At the r2SCAN+rVV10 level, P-4m2 CdZnTe2(100) [zincblende (110)] on Pnma CaSnO3(100) shows an ideal work of separation (W_sep) of 0.60 J m⁻², a d_min (film–substrate) of 1.87 Å and a potential step due to the interface dipole of -0.37 eV.

According to DFT (r2SCAN), YSc2Ru2 (P4/mbm) has an yttrium 4d density of states at the Fermi energy per eV per yttrium atom of 0.46, a scandium 3d density of states at the Fermi energy per eV per scandium atom of 0.29 and a ruthenium 4d density of states at the Fermi energy per eV per ruthenium atom of 0.30.